{"formula": "Hf3Co2Si3", "sg": "Cmcm, orthorhombic", "xc": "r2SCAN", "mean atomic volume [Å3/atom]": 15.0}
{"formula": "Ca2Ag3InGa4", "sg": "P-4m2", "xc": "r2SCAN", "mean atomic volume [Å3/atom]": 21.1}
{"formula": "Mg3Zn3S4Te2", "sg": "P3m1, trigonal", "xc": "BEEF-vdW", "mean atomic volume [Å3/atom]": 25.2}
{"formula": "RuCuIn", "sg": "P4/nmm", "xc": "PET-MAD-S 1.6 (machine-learned potential)", "mean atomic volume [Å3/atom]": 15.2}
{"formula": "NiPtGa", "sg": "C2/m", "xc": "r2SCAN", "mean atomic volume [Å3/atom]": 13.2}
{"formula": "WZn7", "sg": "Fm-3m, cubic", "xc": "LDA", "mean atomic volume [Å3/atom]": 13.5}
{"formula": "In2Al4PSb5", "sg": "Cm, monoclinic", "xc": "HSE06", "mean atomic volume [Å3/atom]": 29.5}
{"formula": "Li3Lu2ScTe6", "sg": "P-31m", "xc": "r2SCAN", "mean atomic volume [Å3/atom]": 27.2}
{"formula": "LaZnGa3", "sg": "I-4m2, tetragonal", "xc": "PBEsol", "mean atomic volume [Å3/atom]": 19.4}
{"formula": "MgCN2", "sg": "P63/mmc", "case": "at 4.5 GPa", "xc": "PET-OMAD-S (machine-learned potential)", "mean atomic volume [Å3/atom]": 10.4}
{"formula": "TiZr2S5Se", "sg": "Cm, monoclinic", "xc": "rev-vdW-DF2", "mean atomic volume [Å3/atom]": 21.7}
{"formula": "BaTaBiO6", "sg": "P312, trigonal", "xc": "PET-MAD-S 1.6+D3(BJ) (machine-learned potential)", "mean atomic volume [Å3/atom]": 16.4}